Simulation summary

compound	symmetry	method	average LO phonon energy [meV]
Sm$_2$ThS$_5$	Pnma, no. 62	r2SCAN	34